Calculated properties

* BaTa4C6 (space group P4/mmm), +1% uniaxial deformation along [110]: DFT-r2SCAN lattice constant a 4.280 Å, lattice constant c 9.109 Å, density 9.286 g/cm³, mean distance to the nearest neighbour 2.186 Å, shortest distance from Ba to its first shell of neighbours 2.999 Å, longest distance from Ba to its first shell of neighbours 3.226 Å